DFT (r2SCAN) run on Sr2Ag6Sn (space group P-3m1) finished: energy above hull = 66 meV/atom, cohesive energy = 2.92 eV/atom, states at Fermi level = 0.40 per eV per atom, unenhanced Sommerfeld coefficient = 8.37 mJ/(mol K²), density = 7.52 g/cm³, formation energy with spin-orbit coupling = -0.246 eV/atom
DFT (r2SCAN) run on monocalcium aluminate (CaAl2O4) (space group P21/c) finished: vibrational entropy (50 K) = 5.6 J/(mol K), vibrational entropy (100 K) = 25.2 J/(mol K), vibrational entropy (200 K) = 70.7 J/(mol K), vibrational entropy (298 K) = 112.7 J/(mol K), vibrational entropy (600 K) = 210.7 J/(mol K), vibrational entropy (1000 K) = 294.0 J/(mol K); vs experiment: standard entropy = 114.2 J/(mol K) (298.15 K)
DFT (r2SCAN) run on ScFeRh2 (space group Fm-3m) finished: energy above hull = 41 meV/atom, cohesive energy = 5.51 eV/atom, states at Fermi level = 0.45 per eV per atom, unenhanced Sommerfeld coefficient = 4.20 mJ/(mol K²), density = 8.57 g/cm³
r2SCAN+rVV10 run on amorphous Ti22.3Si7Hf4O66.7 (remark: a learned potential made the glass) finished: vibrational entropy at 300 K = 2.00 k_B per atom, zero-point energy = 80.6 meV/atom
r2SCAN+rVV10 run on RuTe2Y6 (space group P-62m) finished: energy above hull = 1 meV/atom, cohesive energy = 5.03 eV/atom, states at Fermi level = 0.80 per eV per atom, unenhanced Sommerfeld coefficient = 16.92 mJ/(mol K²), density = 6.16 g/cm³, formation energy with spin-orbit coupling = -0.830 eV/atom
PBEsol+DMFT run on Co10GeSi (space group Imm2) finished: electronic heat capacity coefficient γ = 130.3 mJ/(mol K²)
r2SCAN+rVV10 run on amorphous Zr28.8Ba6.8O64.4 (remark: a learned potential made the glass) finished: vibrational entropy at 300 K = 2.51 k_B per atom, zero-point energy = 63.8 meV/atom
PBEsol+DMFT run on AgTi (space group Pm-3m) finished: electronic heat capacity coefficient γ = 22.00 mJ/(mol K²)
r2SCAN+rVV10 run on LiTa2Te4 (space group C2/m) finished: energy above hull = 3 meV/atom, cohesive energy = 4.63 eV/atom, states at Fermi level = 0.32 per eV per atom, unenhanced Sommerfeld coefficient = 5.32 mJ/(mol K²), density = 8.46 g/cm³, formation energy with spin-orbit coupling = -0.579 eV/atom
DFT (r2SCAN) run on Cu6EuP2 (space group P4/mmm) finished: energy above hull = 28 meV/atom, cohesive energy = 3.97 eV/atom, states at Fermi level = 0.36 per eV per atom, unenhanced Sommerfeld coefficient = 7.74 mJ/(mol K²), density = 7.59 g/cm³
DFT (r2SCAN) run on Sr3La4O9 (space group R3) finished: vibrational entropy (50 K) = 54 J/(mol K), vibrational entropy (100 K) = 158 J/(mol K), vibrational entropy (200 K) = 338 J/(mol K), vibrational entropy (298 K) = 470 J/(mol K), vibrational entropy (600 K) = 731 J/(mol K), vibrational entropy (1000 K) = 931 J/(mol K)
DFT (r2SCAN) run on Pt2Rh7Y3 (space group R-3m) finished: energy above hull = 18 meV/atom, cohesive energy = 5.85 eV/atom, states at Fermi level = 0.66 per eV per atom, unenhanced Sommerfeld coefficient = 18.7 mJ/(mol K²), density = 10.99 g/cm³, formation energy with spin-orbit coupling = -0.695 eV/atom